Simulation summary

rutile GeO<sub>2</sub> (P4<sub>2</sub>/mnm, #136) by PBEsol -> volume of the conventional unit cell 56.55 Å³, number of atoms in the cell 6
LuAgOSe (P4/nmm) by HSE06 -> cell volume 142.9 Å³, number of formula units Z 2
Al2CuGeO5 (P3m1) by rev-vdW-DF2 -> unit cell volume (Z = 1) 93.51 Å³, volume per atom 10.39 Å³
orthorhombic La2 Nb1 O7 Sc1 (Imma, #74) by r2SCAN -> volume of the unit cell 607.6 Å³, number of formula units Z 4